Calculated properties

formula & space group & case & theory & result & lab value \\
\hline
LuAlO3 & I4/mcm & - & hybrid DFT (HSE06) & high-frequency dielectric constant ε_∞ 3.85; n 1.96; birefringence 0.084; reflectivity below the band gap 0.105; α_el 5.70 Å³ per formula unit & LuAlO3 (Pnma): refractive index 1.94 (single crystal, at 365 nm, Ce-activated) \\
GeSi₂As₃ & C2/m, monoclinic & (201̄) face, top layer As, then 2 As & r2SCAN+rVV10 & perpendicular relaxation of the outermost arsenic atoms away from the slab's central plane -0.01 Å & - \\